{"compound": "Zr2TiPd4P4", "space_group": "Pm", "method": "DFT (r2SCAN)", "elastic constant (C44) [GPa]": 77.2, "elastic constant (C55) [GPa]": 62.4, "elastic constant (C66) [GPa]": 85.4, "elastic constant (C15) [GPa]": 7.3, "elastic constant (C25) [GPa]": -7.8, "elastic constant (C35) [GPa]": 8.6}
{"compound": "CrB-type YGe", "system": "temp. 300 K", "method": "DFT (r2SCAN)", "median free path (heat carriers) [nm]": 35, "median speed (heat carriers) [km/s]": 2.5, "median lifetime (heat carriers) [ps]": 14}
{"compound": "BaPdSn", "space_group": "P63/mmc", "system": "on the lattice of BaCuSn", "method": "vdW-DF-C09", "density of states within about 0.2 eV of the Fermi level [states/eV per atom]": 1.019}
{"compound": "TaSn2 on Ge(110)", "method": "r²SCAN with HSE06 band edges", "remark": "this method failed its lab check", "electron barrier [eV]": 0.59, "hole barrier [eV]": 0.06}
{"compound": "SrCuF4", "space_group": "I41/a", "method": "DFT (r2SCAN)", "shear modulus [GPa]": 25.1, "Young's modulus [GPa]": 66.8, "Poisson ratio": 0.33, "density [g/cm³]": 4.40, "hydrostatic bulk modulus [GPa]": 57.7, "universal anisotropy index": 1.6}
{"compound": "Sb2S3", "space_group": "R-3m", "method": "r²SCAN+rVV10 shifted to the HSE06 gap", "refractive index at 589 nm (across c)": 5.70, "refractive index at 589 nm (along c)": 4.13, "experimental value": "Sb2S3 (amorphous): refractive index = 3.148 (at 633 nm, ellipsometry), refractive index = 2.943 (at 800 nm, ellipsometry)"}
{"compound": "MoPd2Ir", "space_group": "Cmcm", "method": "DFT-LDA", "volume [Å³ per atom]": 14.2}
{"compound": "CuMo2SbO8", "space_group": "C2/c", "method": "DFT (r2SCAN)", "rms displacement at 298 K (Cu, a) [Å]": 0.089, "rms displacement at 298 K (Cu, b) [Å]": 0.108, "rms displacement at 298 K (Cu, c) [Å]": 0.109, "rms displacement at 298 K (Mo, a) [Å]": 0.069, "rms displacement at 298 K (Mo, b) [Å]": 0.072, "rms displacement at 298 K (Mo, c) [Å]": 0.067}